InAl2BP4 (P3m1) | PBE | cell volume V (8 atoms): 158.9 Å³ | volume per atom: 19.87 Å³